## Sc2S2O12Se [Pc, No. 7]
G0W0@r2SCAN results
calculated smallest direct gap from G₀W₀, neglecting the electron–hole interaction: 7.85 eV